Calculated properties

## monoclinic CuAg2Al3S6 [C2, monoclinic]
DFT-HSE06 results
remark: doubtful: it includes the strain energy of another functional's geometry
mixing energy relative to CuAlS2 and AgAlS2 in the P-4m2 structure: 13.79 meV per atom